First-principles data

At the r2SCAN+rVV10 level, BaIn2Se4 [I422] (at 300 K) shows a κph ∥ a of 1.2 W/(m K), a κ_lat (b axis) of 1.2 W/(m K) and a lattice thermal conductivity along the c axis of 3.3 W/(m K).

At the r2SCAN+rVV10 level, AsP₅ [Cm, no. 8] (calculated at 300 K) shows a lattice component of thermal conductivity (κl) of 21 W/(m K), a lattice thermal conductivity κ_pure of isotopically pure material of 21 W/(m K), a phonon thermal conductivity for a grain size of 100 nm of 11 W/(m K), a lattice thermal diffusivity of 12 mm²/s, an isochoric heat capacity per unit volume of 1.71 MJ/(m³ K) and an anharmonic phonon linewidth as a percentage of phonon frequency (weighted by heat capacity) of 0.44.

At the r2SCAN+rVV10 level, TlTbP₂Se₆ [P2₁, no. 4] (calculated at 600 K) shows a lattice component of thermal conductivity (κl) of 0.41 W/(m K), a lattice thermal conductivity κ_pure of isotopically pure material of 0.41 W/(m K), a phonon thermal conductivity for a grain size of 100 nm of 0.35 W/(m K), a lattice thermal diffusivity of 0.26 mm²/s, an isochoric heat capacity per unit volume of 1.56 MJ/(m³ K) and an anharmonic phonon linewidth as a percentage of phonon frequency (weighted by heat capacity) of 5.1.

According to r2SCAN+rVV10, AgGaTe2 [I-42d] (at 300 K) has a κph ∥ a of 1.6 W/(m K), a κ_lat (b axis) of 1.6 W/(m K) and a lattice thermal conductivity along the c axis of 1.5 W/(m K). As measured, it has a thermal conductivity of 1 W/(m K) (chalcopyrite, 300 K).

According to r2SCAN, lithium barium orthosilicate [P6₃cm, no. 185] (calculated at 300 K) has a κph ∥ a of 1.3 W/(m K), a κ_lat (b axis) of 1.3 W/(m K) and a lattice thermal conductivity along the c axis of 1.0 W/(m K).

At the r2SCAN+U level, langasite Ba₃Fe₃NbSi₂O₁₄ (calculated at 600 K) shows a κph ∥ a of 1.2 W/(m K), a κ_lat (b axis) of 1.2 W/(m K) and a lattice thermal conductivity along the c axis of 1.7 W/(m K).

According to r2SCAN, Cu2In2SiS6 [Cc] (at 300 K) has a lattice component of thermal conductivity (κl) of 1.2 W/(m K), a lattice thermal conductivity κ_pure of isotopically pure material of 1.2 W/(m K), a phonon thermal conductivity for a grain size of 100 nm of 0.78 W/(m K), a lattice thermal diffusivity of 0.65 mm²/s, an isochoric heat capacity per unit volume of 1.78 MJ/(m³ K) and an anharmonic phonon linewidth as a percentage of phonon frequency (weighted by heat capacity) of 7.1.

At the r2SCAN+rVV10 level, Ba2HI2F [P-4m2] (at 300 K) shows a κph ∥ a of 2.6 W/(m K), a κ_lat (b axis) of 2.6 W/(m K) and a lattice thermal conductivity along the c axis of 1.5 W/(m K).

At the r2SCAN+U level, NiV2Te2O10 [P-1] (at 300 K) shows a lattice component of thermal conductivity (κl) of 4.3 W/(m K), a lattice thermal conductivity κ_pure of isotopically pure material of 4.4 W/(m K), a phonon thermal conductivity for a grain size of 100 nm of 3.3 W/(m K), a lattice thermal diffusivity of 1.7 mm²/s, an isochoric heat capacity per unit volume of 2.59 MJ/(m³ K) and an anharmonic phonon linewidth as a percentage of phonon frequency (weighted by heat capacity) of 2.0.

At the r2SCAN level, GaN [P42/mnm] (at 600 K) shows a κph ∥ a of 55 W/(m K), a κ_lat (b axis) of 55 W/(m K) and a lattice thermal conductivity along the c axis of 75 W/(m K).

At the r2SCAN+rVV10 level, CoPt₃O₈ [R3̄m, no. 166] (calculated at 600 K) shows a lattice component of thermal conductivity (κl) of 37 W/(m K), a lattice thermal conductivity κ_pure of isotopically pure material of 38 W/(m K), a phonon thermal conductivity for a grain size of 100 nm of 20 W/(m K), a lattice thermal diffusivity of 11 mm²/s, an isochoric heat capacity per unit volume of 3.30 MJ/(m³ K) and an anharmonic phonon linewidth as a percentage of phonon frequency (weighted by heat capacity) of 0.64.

According to r2SCAN+U, grattarolaite (Fe3O3(PO4)) [R3m] (at 300 K) has a κph ∥ a of 4.3 W/(m K), a κ_lat (b axis) of 4.3 W/(m K) and a lattice thermal conductivity along the c axis of 4.5 W/(m K).

According to r2SCAN, palladinite (palladium monoxide) (calculated at 600 K) has a κph ∥ a of 37 W/(m K), a κ_lat (b axis) of 37 W/(m K) and a lattice thermal conductivity along the c axis of 36 W/(m K).

According to r2SCAN, PdIn6Ga2O8 [Fm-3m] (at 300 K) has a lattice component of thermal conductivity (κl) of 12 W/(m K), a lattice thermal conductivity κ_pure of isotopically pure material of 12 W/(m K), a phonon thermal conductivity for a grain size of 100 nm of 5.4 W/(m K), a lattice thermal diffusivity of 5.1 mm²/s, an isochoric heat capacity per unit volume of 2.35 MJ/(m³ K) and an anharmonic phonon linewidth as a percentage of phonon frequency (weighted by heat capacity) of 2.1.

According to r2SCAN+rVV10, Ta₃SBr₇ [Cm, no. 8] (calculated at 300 K) has a lattice component of thermal conductivity (κl) of 4.3 W/(m K), a lattice thermal conductivity κ_pure of isotopically pure material of 4.3 W/(m K), a phonon thermal conductivity for a grain size of 100 nm of 2.5 W/(m K), a lattice thermal diffusivity of 2.8 mm²/s, an isochoric heat capacity per unit volume of 1.56 MJ/(m³ K) and an anharmonic phonon linewidth as a percentage of phonon frequency (weighted by heat capacity) of 0.80.

At the r2SCAN+rVV10 level, Ag₃TaTe₂Se₂ [Cmm2, no. 35] (calculated at 300 K) shows a κph ∥ a of 1.6 W/(m K), a κ_lat (b axis) of 1.8 W/(m K) and a lattice thermal conductivity along the c axis of 1.6 W/(m K).